{"formula": "La2Pd4BiAs3", "sg": "P-4m2", "xc": "r2SCAN meta-GGA", "EFG tensor eigenvalue Vzz for La [×10²¹ V/m²]": 3.63, "quadrupole asymmetry parameter for lanthanum": 0.15, "La quadrupolar coupling magnitude [MHz]": 18.1, "position of the highest-frequency peak in the lanthanum NQR spectrum [MHz]": 3.87, "EFG tensor eigenvalue Vzz for Bi [×10²¹ V/m²]": -53.4, "quadrupole asymmetry parameter for bismuth": 0.00}
{"formula": "AlAu6Zn", "sg": "P-6m2, hexagonal", "xc": "r2SCAN meta-GGA", "EFG tensor eigenvalue Vzz for Zn [×10²¹ V/m²]": -1.02, "quadrupole asymmetry parameter for zinc": 0.00, "Zn quadrupolar coupling magnitude [MHz]": 3.02, "position of the highest-frequency peak in the zinc NQR spectrum [MHz]": 0.905, "EFG tensor eigenvalue Vzz for Al [×10²¹ V/m²]": -0.11, "quadrupole asymmetry parameter for aluminum": 0.00}
{"formula": "Zn2TaMoO6", "sg": "P21/m", "xc": "r2SCAN+U", "EFG tensor eigenvalue Vzz for Ta [×10²¹ V/m²]": 40.9, "quadrupole asymmetry parameter for tantalum": 0.29, "Ta quadrupolar coupling magnitude [MHz]": 3138, "position of the highest-frequency peak in the tantalum NQR spectrum [MHz]": 667, "EFG tensor eigenvalue Vzz for Mo [×10²¹ V/m²]": 4.54, "quadrupole asymmetry parameter for molybdenum": 0.83}
{"formula": "Al3LuO8Pb2", "sg": "Pn-3m, cubic", "xc": "r2SCAN meta-GGA", "EFG tensor eigenvalue Vzz for Al [×10²¹ V/m²]": -2.05, "quadrupole asymmetry parameter for aluminum": 0.73, "Al quadrupolar coupling magnitude [MHz]": 7.28, "position of the highest-frequency peak in the aluminum NQR spectrum [MHz]": 2.01}
{"formula": "In3Te", "sg": "P4/mmm, tetragonal", "xc": "r2SCAN+rVV10", "EFG tensor eigenvalue Vzz for Te [×10²¹ V/m²]": 8.13, "quadrupole asymmetry parameter for tellurium": 0.00}
{"formula": "InS2Te", "sg": "R-3m, rhombohedral", "xc": "r2SCAN+rVV10", "EFG tensor eigenvalue Vzz for S [×10²¹ V/m²]": 4.86, "quadrupole asymmetry parameter for sulfur": 0.00, "S quadrupolar coupling magnitude [MHz]": 8.16, "position of the highest-frequency peak in the sulfur NQR spectrum [MHz]": 4.08}
{"formula": "NaLiPuCl5", "sg": "C2/c", "xc": "r2SCAN+U", "EFG tensor eigenvalue Vzz for Na [×10²¹ V/m²]": 0.94, "quadrupole asymmetry parameter for sodium": 0.77, "Na quadrupolar coupling magnitude [MHz]": 2.37, "position of the highest-frequency peak in the sodium NQR spectrum [MHz]": 1.30, "EFG tensor eigenvalue Vzz for Li [×10²¹ V/m²]": -0.025, "quadrupole asymmetry parameter for lithium": 0.99}
{"formula": "Ag5Cu2", "sg": "I4/mmm, tetragonal", "xc": "r2SCAN meta-GGA", "EFG tensor eigenvalue Vzz for Cu [×10²¹ V/m²]": -0.27, "quadrupole asymmetry parameter for copper": 0.00, "Cu quadrupolar coupling magnitude [MHz]": 1.42, "position of the highest-frequency peak in the copper NQR spectrum [MHz]": 0.709}